{"formula": "NbPt₂Ru", "sg": "No. 123", "xc": "DFT-r2SCAN", "elastic constant (C11) [GPa]": 432, "elastic constant (C12) [GPa]": 215, "elastic constant (C13) [GPa]": 210, "elastic constant (C33) [GPa]": 438, "elastic constant (C44) [GPa]": 181, "elastic constant (C66) [GPa]": 181}
{"formula": "Ga₄In₂La₃", "sg": "No. 12", "xc": "DFT-r2SCAN", "elastic constant (C44) [GPa]": 52.9, "elastic constant (C55) [GPa]": 44.0, "elastic constant (C66) [GPa]": 47.0, "elastic constant (C15) [GPa]": -13.9, "elastic constant (C25) [GPa]": -3.7, "elastic constant (C35) [GPa]": -13.0}
{"formula": "B₂CuO₆Sn", "sg": "No. 2", "xc": "DFT-r2SCAN", "elastic constant (C11) [GPa]": 389, "elastic constant (C12) [GPa]": 119, "elastic constant (C13) [GPa]": 105, "elastic constant (C22) [GPa]": 269, "elastic constant (C23) [GPa]": 83.9, "elastic constant (C33) [GPa]": 203}
{"formula": "AsGa₃Se₂Te", "sg": "No. 8", "xc": "r2SCAN+rVV10 and r2SCAN", "elastic constant (C44) [GPa]": 36.1, "elastic constant (C55) [GPa]": 23.6, "elastic constant (C66) [GPa]": 16.7, "elastic constant (C15) [GPa]": -9.7, "elastic constant (C25) [GPa]": 3.0, "elastic constant (C35) [GPa]": -13.7}
{"formula": "In₂O₅V", "sg": "No. 33", "xc": "r2SCAN+U", "elastic constant (C11) [GPa]": 258, "elastic constant (C12) [GPa]": 117, "elastic constant (C13) [GPa]": 138, "elastic constant (C22) [GPa]": 269, "elastic constant (C23) [GPa]": 152, "elastic constant (C33) [GPa]": 348}
{"formula": "emplectite (BiCuS₂)", "xc": "r2SCAN+rVV10", "elastic constant (C44) [GPa]": 28.6, "elastic constant (C55) [GPa]": 22.1, "elastic constant (C66) [GPa]": 26.9}
{"formula": "MgSb₂Te₄", "sg": "No. 166", "xc": "r2SCAN+rVV10", "elastic constant (C11) [GPa]": 76.0, "elastic constant (C12) [GPa]": 23.9, "elastic constant (C13) [GPa]": 19.8, "elastic constant (C33) [GPa]": 37.7, "elastic constant (C44) [GPa]": 18.2, "elastic constant (C14) [GPa]": 6.5}
{"formula": "MoS₄Ta", "sg": "No. 8", "xc": "r2SCAN+rVV10", "elastic constant (C11) [GPa]": 49.9, "elastic constant (C12) [GPa]": 10.2, "elastic constant (C13) [GPa]": 12.7, "elastic constant (C22) [GPa]": 225, "elastic constant (C23) [GPa]": 52.3, "elastic constant (C33) [GPa]": 214}
{"formula": "F₆GeTi", "sg": "No. 225", "xc": "r2SCAN+U", "elastic constant (C11) [GPa]": 142, "elastic constant (C12) [GPa]": 28.3, "elastic constant (C44) [GPa]": 6.9}
{"formula": "La₂RhZn₂", "sg": "No. 12", "xc": "DFT-r2SCAN", "elastic constant (C44) [GPa]": 25.4, "elastic constant (C55) [GPa]": 20.3, "elastic constant (C66) [GPa]": 11.1, "elastic constant (C15) [GPa]": 4.5, "elastic constant (C25) [GPa]": 2.1, "elastic constant (C35) [GPa]": 9.1}
{"formula": "BaP₂S₈Ti", "sg": "No. 147", "xc": "DFT-r2SCAN", "elastic constant (C11) [GPa]": 86.5, "elastic constant (C12) [GPa]": 17.9, "elastic constant (C13) [GPa]": 18.4, "elastic constant (C33) [GPa]": 53.5, "elastic constant (C44) [GPa]": 22.5, "elastic constant (C14) [GPa]": 6.2}
{"formula": "B₃NiTa", "sg": "No. 63", "xc": "DFT-r2SCAN", "elastic constant (C44) [GPa]": 73.1, "elastic constant (C55) [GPa]": 202, "elastic constant (C66) [GPa]": 51.8}
{"formula": "SSc₄SiTe₂", "sg": "No. 10", "xc": "DFT-r2SCAN", "elastic constant (C11) [GPa]": 141, "elastic constant (C12) [GPa]": 38.5, "elastic constant (C13) [GPa]": 49.3, "elastic constant (C22) [GPa]": 141, "elastic constant (C23) [GPa]": 51.1, "elastic constant (C33) [GPa]": 137}
{"formula": "YCuMgTe3", "sg": "P21/m", "xc": "r2SCAN+rVV10", "elastic constant (C46) [GPa]": -2.1}
{"formula": "Ag₂Se₃Si", "sg": "No. 14", "xc": "DFT-r2SCAN", "elastic constant (C11) [GPa]": 53.7, "elastic constant (C12) [GPa]": 26.5, "elastic constant (C13) [GPa]": 25.0, "elastic constant (C22) [GPa]": 59.9, "elastic constant (C23) [GPa]": 29.1, "elastic constant (C33) [GPa]": 52.2}
{"formula": "C₃SiV₆", "sg": "No. 11", "xc": "DFT-r2SCAN", "elastic constant (C46) [GPa]": -14.7}